r2SCAN+rVV10 gives the potassium chromium neptunium telluride K2CrNpTe4 in P2/m, monoclinic a net magnetic moment μ of 0.9 μ_B/atom.
DFT (r2SCAN) gives the barium platinum sulfide BaPt2S4 in P21/m, monoclinic a zz component of the Ba electric-field-gradient tensor in its principal axis system of -4.09 ×10²¹ V/m², an asymmetry parameter of the electric field gradient at Ba of 0.26, an absolute value of eQV_zz/h at the barium nucleus of 23.3 MHz and a maximum barium nuclear quadrupole resonance (NQR) frequency of 11.8 MHz.
G₀W₀@HSE06 gives Na2Cd12Se2S13 in P1 (start: HSE06) a lowest direct HSE06+G0W0 bandgap of 1.97 eV and a G0W0 offset of the lowest direct gap above the band gap (HSE06 starting point) of 0.00 eV.
r2SCAN+rVV10 predicts that the cesium rubidium hafnium telluride CsRbHfTe3 in C2/c, monoclinic has an absolute value of eQV_zz/h at the rubidium nucleus of 10.6 MHz, a maximum rubidium nuclear quadrupole resonance (NQR) frequency of 5.51 MHz, a zz component of the Hf electric-field-gradient tensor in its principal axis system of -10.1 ×10²¹ V/m², an asymmetry parameter of the electric field gradient at Hf of 0.68, an absolute value of eQV_zz/h at the hafnium nucleus of 820 MHz and a maximum hafnium nuclear quadrupole resonance (NQR) frequency of 167 MHz.
DFT (r2SCAN) predicts that the gallium oxide Ga2O3 in I4/m, tetragonal (spin polarisation off) has a formation energy per atom of -2.0 eV/atom. In experiments on Ga2O3 (C2/m), the formation enthalpy is -259.9 kcal/mol (298 K).
DFT-PBEsol predicts that the Zr-W-Pt compound Zr6WPt in I4/mmm, tetragonal (in the Nb6WPt lattice) has a lowest ω_opt(Γ) (< 0 if imaginary) of 104.1 cm^-1.
DFT (r2SCAN) gives the Sr-Pd-Cd compound Sr2PdCd in P4/mmm, tetragonal a V/N of 29 Å³ per atom.
r2SCAN+U predicts that Sr2CoMoO6 in P21/c has an AFM ordering temperature (TN) of 28 K, a mean-field transition temperature TMF of 44 K, a paramagnetic Curie–Weiss temperature of -48 K, an energy span of the magnon dispersion of 8.0 meV and a maximum magnon velocity of 5.5 km/s. In experiments on Sr2CoMoO6 (perovskite, I4/m), the Néel temperature is 36 K.